Simulation summary

1. Sc5Se7 (C2/m, no. 12): r2SCAN meta-GGA worst-axis resistivity scaling figure of merit ρ0 × λ 229 ×10⁻¹⁶ Ω m²